Computed values

* HfZrO4 (P2_1), (102) slab, ZrO-terminated, with HfO beneath, from the bulk band edges: r2SCAN surface electron affinity (EA) 2.30 eV